DFT results

We ran r2SCAN+rVV10 on a random solid solution of Cu<sub>0.75</sub>Ag<sub>0.25</sub>GaTe<sub>2</sub> in I-42d, tetragonal and found that its average Cu–Te bond length is 2.56 Å and its average Ag–Te bond length is 2.73 Å.